Calculated properties

monoclinic XeCl$_2$ in P2/c, #13 by r2SCAN+D3 -> magnetic moment 0.00 Bohr magnetons per atom